Calculated properties

r²SCAN+rVV10 with HSE06 band edges run on orthorhombic germanium diselenide in Fdd2, #43, Br dopant on a Se site (BrSe), crystallographic site 16b, atomic coordinates (0.09, 0.23, 0.09) finished: unpaired electron count at charge +1 = 0.00, unpaired electron count at charge 0 = 1, unpaired electron count at charge -1 = 0.00
r²SCAN+U run on Ca2CoWO6 in P21/c, at 300 K finished: κL along a in a single 100 nm grain = 3.4 W/(m·K), lattice thermal conductivity along the b axis within a single 100 nm grain = 3.3 W/(m·K), phonon thermal conductivity in the c direction inside one 100 nm grain = 3.5 W/(m·K)
r²SCAN+U run on triclinic LiNiO6Pb2 in P1, #1 finished: effective hole mass 21° away from the [1−10] direction = 1.2 m0, effective hole mass 20° away from the [011] direction = 3.5 m0, effective hole mass 3° away from the [11−1] direction = 8.9 m0
rVV10 run on monoclinic SSeZr in P2_1/m, #11, +0.75% (100) biaxial strain finished: elastic strain energy = 1.158 meV atom⁻¹, avg. in-plane stress (+ = tension) = 0.989 GPa